First-principles data

Formula, Symmetry, Case, Functional, Remark, Result
tetragonal Ag₄HfTe₄, #121, hole carriers, r²SCAN with spin–orbit coupling, -, Seebeck coefficient at 600 K (doping 1e+18 per cm³) 642 μV/K; Seebeck coefficient at 600 K (doping 1e+19 per cm³) 445 μV/K; Seebeck coefficient at 600 K (doping 1e+20 per cm³) 257 μV/K; Seebeck coefficient at 600 K (doping 1e+21 per cm³) 115 μV/K
tetragonal Y₂MoSiO₈, #82, hole carriers, r²SCAN with spin–orbit coupling, "The holes are so heavy that they may hop rather than move in bands, which the calculation assumes", Seebeck coefficient at 600 K (doping 1e+18 per cm³) 866 μV/K; Seebeck coefficient at 600 K (doping 1e+19 per cm³) 667 μV/K; Seebeck coefficient at 600 K (doping 1e+20 per cm³) 469 μV/K; Seebeck coefficient at 600 K (doping 1e+21 per cm³) 270 μV/K
tetragonal Nb₂Ir₂InSb, #122, hole carriers, HSE06 with spin–orbit coupling, -, Seebeck coefficient at 600 K (doping 1e+18 per cm³) 560 μV/K; Seebeck coefficient at 600 K (doping 1e+19 per cm³) 364 μV/K; Seebeck coefficient at 600 K (doping 1e+20 per cm³) 185 μV/K; Seebeck coefficient at 600 K (doping 1e+21 per cm³) 96 μV/K
orthorhombic ZrSnS₃, #62, hole carriers, HSE06 with spin–orbit coupling, -, Seebeck coefficient at 600 K (doping 1e+18 per cm³) 590 μV/K; Seebeck coefficient at 600 K (doping 1e+19 per cm³) 393 μV/K; Seebeck coefficient at 600 K (doping 1e+20 per cm³) 203 μV/K; Seebeck coefficient at 600 K (doping 1e+21 per cm³) 53 μV/K
corundum-type Mg₄Ta₂O₉, -, n-type carriers, HSE06 with spin–orbit coupling, -, Seebeck coefficient at 600 K (doping 1e+18 per cm³) -631 μV/K; Seebeck coefficient at 600 K (doping 1e+19 per cm³) -434 μV/K; Seebeck coefficient at 600 K (doping 1e+20 per cm³) -242 μV/K
Y2TiMoO8, I-4, holes, r²SCAN with spin–orbit coupling, -, Seebeck coefficient at 600 K (doping 1e+18 per cm³) 836 μV/K; Seebeck coefficient at 600 K (doping 1e+19 per cm³) 638 μV/K; Seebeck coefficient at 600 K (doping 1e+20 per cm³) 439 μV/K; Seebeck coefficient at 600 K (doping 1e+21 per cm³) 243 μV/K
trigonal Ba₃SrSn₂O₆, #164, hole carriers, r²SCAN with spin–orbit coupling, -, Seebeck coefficient at 600 K (doping 1e+18 per cm³) 603 μV/K; Seebeck coefficient at 600 K (doping 1e+19 per cm³) 405 μV/K; Seebeck coefficient at 600 K (doping 1e+20 per cm³) 219 μV/K; Seebeck coefficient at 600 K (doping 1e+21 per cm³) 86 μV/K
rhombohedral TlScSe₂, #166, n-type carriers, r²SCAN with spin–orbit coupling, "The undoped crystal's own electrons and holes change the coefficient by 10 μV/K or more up to 10¹⁸ per cm³ at 600 K and up to 10¹⁹ at 900 K, and the second set's often at heavier doping and lower temperature too. Those values, of which some even have their sign reversed, hang on the gap, and on giving electrons and holes the same relaxation time. r2SCAN usually makes a gap too narrow. HSE06 gives these bands a gap of 0.88 eV", Seebeck coefficient at 600 K (doping 1e+18 per cm³) -713 μV/K; Seebeck coefficient at 600 K (doping 1e+19 per cm³) -558 μV/K; Seebeck coefficient at 600 K (doping 1e+20 per cm³) -361 μV/K; Seebeck coefficient at 600 K (doping 1e+21 per cm³) -173 μV/K
trigonal MgInGaF₆, #149, hole carriers, HSE06 with spin–orbit coupling, -, Seebeck coefficient at 600 K (doping 1e+18 per cm³) 718 μV/K; Seebeck coefficient at 600 K (doping 1e+19 per cm³) 520 μV/K; Seebeck coefficient at 600 K (doping 1e+20 per cm³) 325 μV/K; Seebeck coefficient at 600 K (doping 1e+21 per cm³) 148 μV/K
orthorhombic strontium pyroniobate, #63, hole carriers, r²SCAN with spin–orbit coupling, -, Seebeck coefficient at 600 K (doping 1e+18 per cm³) 777 μV/K; Seebeck coefficient at 600 K (doping 1e+19 per cm³) 578 μV/K; Seebeck coefficient at 600 K (doping 1e+20 per cm³) 380 μV/K; Seebeck coefficient at 600 K (doping 1e+21 per cm³) 185 μV/K
hexagonal AlRhO₃, #194, n-type carriers, HSE06 with spin–orbit coupling, -, Seebeck coefficient at 600 K (doping 1e+18 per cm³) -762 μV/K; Seebeck coefficient at 600 K (doping 1e+19 per cm³) -563 μV/K; Seebeck coefficient at 600 K (doping 1e+20 per cm³) -366 μV/K; Seebeck coefficient at 600 K (doping 1e+21 per cm³) -178 μV/K